InGa5N6 in P3m1 / GGA-PBEsol / ΔHf -0.4 eV per atom
orthorhombic potassium strontium orthovanadate in Pnma / r²SCAN / ΔHf -2.9 eV per atom
CoNiCuSi in F-43m / r²SCAN / ΔHf -0.3 eV per atom
Pt2RhS6 in C2/m / r2SCAN+rVV10 / ΔHf -0.4 eV per atom
orthorhombic Cu₂NiO₃ in Pmmn / r2SCAN+U / ΔHf -0.9 eV per atom
orthorhombic Hf₃Ti₂Sn in Cmmm / r²SCAN / ΔHf -0.2 eV per atom
RbLiMg7Te6Se2 in P3m1 / HSEsol / ΔHf -1.1 eV per atom
α-caesium pentaborate / r²SCAN / ΔHf -2.6 eV per atom